When LaCu2In (Pmma) is calculated with DFT-r2SCAN, the magnetisation is 0.021 T and the spin polarisation at Fermi level is -1 %.
We ran DFT-r2SCAN on Y5UN6 (C2/m) and found that its magnetisation is 0.069 T and its spin polarisation at Fermi level is 12 %.